Calculations on V2Ru3Ir3 in R-3m (2 + 2 superlattice) with MACE-MPA-0 (machine-learned potential) yield a cell volume per atom of 14.0 Å3/atom.
With LDA, we obtain for MoRhAl in I4mm a cell volume per atom of 13.8 Å3/atom.
Calculations on ZrIrS₄ in Pm with r²SCAN+rVV10 yield a cell volume per atom of 19.4 Å3/atom.
Calculations on CaGa₅ in P6/mmm with LDA yield a cell volume per atom of 19.0 Å3/atom.